DFT results

Task: estimate the mBEEF result for the (010) surface plane of monoclinic Ti2HfMoC4 (space group C2/m, No. 12) (7.7 Å film) (remark: doubtful: it includes the strain energy of another functional's geometry).
Answer: γ_surf 3.1 J/m2

Q: What does r2SCAN+rVV10 give for monoclinic CsY(SeO3)Cl2 (space group P21/c, No. 14)?
A: The elastic constant C11 is 96.6 GPa, the elastic constant C12 is 17.3 GPa, the elastic constant C13 is 9.4 GPa, the elastic constant C22 is 88.5 GPa, the elastic constant C23 is 5.7 GPa and the elastic constant C33 is 31.2 GPa.

Task: estimate the HSE06 hybrid DFT result for AgPdF4 (space group C2/c).
Answer: largest sphere-integrated Pd moment magnitude 0.64 Bohr magnetons

Task: estimate the HSE06 hybrid DFT result for Si_Ga in rhombohedral CdGaPS (space group R3m, No. 160).
Answer: charge-state transition level (0/+) referenced to the VBM 2.11 eV and charge-state transition level (0/+) under the CBM 0.02 eV

Q: What does r2SCAN+rVV10 and r2SCAN give for SrCaAuSb (space group F-43m)?
A: The elastic constant C11 is 98.2 GPa, the elastic constant C12 is 21.1 GPa and the elastic constant C44 is 18.1 GPa.

Task: estimate the r2SCAN meta-GGA result for 3R-silver indium oxide.
Answer: energy separation between the two highest valence bands 0.56 eV

Task: estimate the r2SCAN meta-GGA result for Y3Ni2Ge4 (space group C2/m).
Answer: incompressibility 103 GPa

Task: estimate the PET-OMAD-S (machine-learned potential) result for tetragonal BaSb2O6 (barium metaantimonate) (space group P4/mmm, No. 123) (-2% biaxial strain in the (001) plane) (remark: without LO-TO splitting).
Answer: highest-frequency Γ mode without LO–TO splitting 875 cm⁻¹

Q: What does r2SCAN meta-GGA give for tetragonal ScHfTaO6 (space group P42nm, No. 102) (at 600 K)?
A: The Λ_median of heat-carrying phonons is 16 nm, the κ-weighted median phonon speed is 3.1 km s⁻¹ and the median relaxation time of heat-carrying phonons is 4.5 ps.

Q: What does r2SCAN meta-GGA give for cubic CaYMg2 (space group Fm-3m, No. 225)?
A: The occupation n_4d per Y atom is 2.6 and the DOS-weighted average of E − EF over occupied Y 4d states is -0.99 eV.

Q: What does r2SCAN shifted to the HSE06 gap give for LaAgOS (space group Pcca)?
A: The refractive index extrapolated to infinite wavelength is 2.45, the high-frequency relative permittivity is 6.02, the 589 nm refractive index is 2.60, the static electronic birefringence is 0.035, the birefringence (λ = 589 nm) is 0.044 and the Abbe number is 13.

Task: estimate the r2SCAN meta-GGA result for wurtzite gallium monophosphide (space group P63mc, No. 186) (+1.6% uniaxial strain along [11-20], other dimensions held).
Answer: strain-induced change in total energy 2.539 meV atom⁻¹ and longitudinal stress in uniaxial tension (+) or compression (−) 2.666 GPa

Task: estimate the DFT (PBEsol) result for trigonal SrNiSeO6 (space group P312, No. 149) (on the lattice of SrNiTeO6) (remark: doubtful).
Answer: orientationally averaged electronic relative permittivity εr,∞ 6.436 and directionally averaged long-wavelength refractive index 2.537

Q: What does r2SCAN+rVV10 give for the (10-11) surface plane of trigonal SrBi2O6 (space group P-31m, No. 162)?
A: The γ_surf is 0.9 J/m2.

Q: What does r2SCAN meta-GGA give for the (104) surface plane of tetragonal CeRh2GeSi (space group I4mm, No. 107)?
A: The γ_surf is 1.4 J/m2.

Q: What does r2SCAN meta-GGA give for trigonal MgZrTeO6 (space group P-31c, No. 163) (at 300 K)?
A: The single-grain lattice thermal conductivity κl (a axis, 100 nm grain) is 3.7 W/mK, the intragranular κ_lat along the b axis (grain size 100 nm) is 3.7 W/mK and the κL ∥ c (within one 100 nm grain) is 2.4 W/mK.